Computed values

PET-OMat-S+D3(BJ) (machine-learned potential) predicts that PtZr2S6 [C2/m] has a volume of the unit cell (Z = 2) of 376.3 Å³.